Calculated properties

MoBC (space group Cmcm, no. 63)
functional: a learned potential, on a structure that the potential relaxed and DFT didn't
volume by a learned potential, on a structure that it relaxed and DFT didn't: 8.79 Å³ per atom
formation energy by a learned potential, on a structure that it relaxed and DFT didn't: 0.267 eV per atom
energy above rivals by a learned potential, on a structure that it relaxed and DFT didn't: 594 meV per atom

InWO4 (space group C2/m, no. 12)
functional: a learned potential, on a structure that the potential relaxed and DFT didn't
volume by a learned potential, on a structure that it relaxed and DFT didn't: 11.77 Å³ per atom
formation energy by a learned potential, on a structure that it relaxed and DFT didn't: -2.045 eV per atom
energy above rivals by a learned potential, on a structure that it relaxed and DFT didn't: 10 meV per atom

TaPtCu (space group Pnma, no. 62)
functional: a learned potential, on a structure that the potential relaxed and DFT didn't
volume by a learned potential, on a structure that it relaxed and DFT didn't: 14.76 Å³ per atom
formation energy by a learned potential, on a structure that it relaxed and DFT didn't: -0.401 eV per atom
energy above rivals by a learned potential, on a structure that it relaxed and DFT didn't: 43 meV per atom

ScAl3C2N (space group P6_3/mmc, no. 194)
functional: a learned potential, on a structure that the potential relaxed and DFT didn't
volume by a learned potential, on a structure that it relaxed and DFT didn't: 11.05 Å³ per atom
formation energy by a learned potential, on a structure that it relaxed and DFT didn't: -0.719 eV per atom
energy above rivals by a learned potential, on a structure that it relaxed and DFT didn't: 158 meV per atom

CuVO3 (space group R3c)
functional: a learned potential, on a structure that the potential relaxed and DFT didn't
volume by a learned potential, on a structure that it relaxed and DFT didn't: 9.85 Å³ per atom
formation energy by a learned potential, on a structure that it relaxed and DFT didn't: -1.761 eV per atom
energy above rivals by a learned potential, on a structure that it relaxed and DFT didn't: 57 meV per atom